Computed values

SnInZr4 (P4/mcc), tin-119 Mössbauer spectra; DFT-r2SCAN; δ(Sn) relative to CaSnO3 or SnO2: 1.72 mm/s; Sn quadrupole splitting: -1.58 mm/s; main component Vzz of the EFG tensor at Sn: 19.0 ×10²¹ V/m²; tin electric field gradient (EFG) asymmetry parameter: 0.00
SnY2Ge2 (Cmmm), tin-119 Mössbauer spectra; DFT-r2SCAN; δ(Sn) relative to CaSnO3 or SnO2: 2.33 mm/s; Sn quadrupole splitting: -1.36 mm/s; main component Vzz of the EFG tensor at Sn: 15.9 ×10²¹ V/m²; tin electric field gradient (EFG) asymmetry parameter: 0.47
SnAu6Pd5 (Immm), tin-119 Mössbauer spectra; DFT-r2SCAN; δ(Sn) relative to CaSnO3 or SnO2: 1.72 mm/s; Sn quadrupole splitting: -1.21 mm/s; main component Vzz of the EFG tensor at Sn: 14.5 ×10²¹ V/m²; tin electric field gradient (EFG) asymmetry parameter: 0.14
SnCuIrHf (F-43m), tin-119 Mössbauer spectra; DFT-r2SCAN; δ(Sn) relative to CaSnO3 or SnO2: 1.14 mm/s; Sn quadrupole splitting: 0.00 mm/s
NiCuSn (P42/mmc), 119Sn Mössbauer spectrum; DFT-r2SCAN; δ(Sn) relative to CaSnO3 or SnO2: 1.76 mm/s; Sn quadrupole splitting: -2.85 mm/s; main component Vzz of the EFG tensor at Sn: 33.9 ×10²¹ V/m²; tin electric field gradient (EFG) asymmetry parameter: 0.31
SnSiP2O8 (C2/m), tin-119 Mössbauer spectra; DFT-r2SCAN; δ(Sn) relative to CaSnO3 or SnO2: 4.68 mm/s; Sn quadrupole splitting: 0.62 mm/s; main component Vzz of the EFG tensor at Sn: -7.36 ×10²¹ V/m²; tin electric field gradient (EFG) asymmetry parameter: 0.28
SnV2P3O12 (C2), tin-119 Mössbauer spectra; DFT-r2SCAN; δ(Sn) relative to CaSnO3 or SnO2: 3.90 mm/s; Sn quadrupole splitting: 1.72 mm/s; main component Vzz of the EFG tensor at Sn: -20.8 ×10²¹ V/m²; tin electric field gradient (EFG) asymmetry parameter: 0.05
Sn2Ga3In (Cmmm), tin-119 Mössbauer spectra; DFT-r2SCAN; δ(Sn) relative to CaSnO3 or SnO2: 2.76 mm/s; Sn quadrupole splitting: 0.28 mm/s; main component Vzz of the EFG tensor at Sn: -3.32 ×10²¹ V/m²; tin electric field gradient (EFG) asymmetry parameter: 0.09
potassium tin tribromide (KSnBr3) (Cmcm), tin-119 Mössbauer spectra; r2SCAN+rVV10; δ(Sn) relative to CaSnO3 or SnO2: 4.23 mm/s; Sn quadrupole splitting: 0.19 mm/s; main component Vzz of the EFG tensor at Sn: -2.15 ×10²¹ V/m²; tin electric field gradient (EFG) asymmetry parameter: 0.59
Sn2CoCa (Cmcm), tin-119 Mössbauer spectra; DFT-r2SCAN; δ(Sn) relative to CaSnO3 or SnO2: 1.88 mm/s; Sn quadrupole splitting: -1.25 mm/s; main component Vzz of the EFG tensor at Sn: 14.9 ×10²¹ V/m²; tin electric field gradient (EFG) asymmetry parameter: 0.29
Bi2Sn3PtCa3 (P-62m), tin-119 Mössbauer spectra; r2SCAN+rVV10; δ(Sn) relative to CaSnO3 or SnO2: 2.34 mm/s; Sn quadrupole splitting: 1.00 mm/s; main component Vzz of the EFG tensor at Sn: -11.9 ×10²¹ V/m²; tin electric field gradient (EFG) asymmetry parameter: 0.31
SnYBa2O6 (Fm-3m), tin-119 Mössbauer spectra; DFT-r2SCAN; δ(Sn) relative to CaSnO3 or SnO2: 0.06 mm/s; Sn quadrupole splitting: 0.00 mm/s